DFT results

Formula, Space group, Method, Result
Sc3AsSe2, Immm, r²SCAN, shear modulus G 53.0 GPa; elastic modulus 132 GPa; Poisson ratio (ν) 0.25; density ρ 4.97 g/cc; hydrostatic bulk modulus 86.9 GPa; A^U 0.72
Zr₂S, "P3̄m1, No. 164", r²SCAN, shear modulus G 53.2 GPa; elastic modulus 140 GPa; Poisson ratio (ν) 0.32; density ρ 5.84 g/cc; hydrostatic bulk modulus 127 GPa; A^U 2.0
CaMgNi4, F-43m, r²SCAN, shear modulus G 55.9 GPa; elastic modulus 145 GPa; Poisson ratio (ν) 0.29; density ρ 5.93 g/cc; hydrostatic bulk modulus 117 GPa; A^U 0.16
Zr₃NbC₄, "R3̄m, No. 166", r²SCAN, shear modulus G 187 GPa; elastic modulus 449 GPa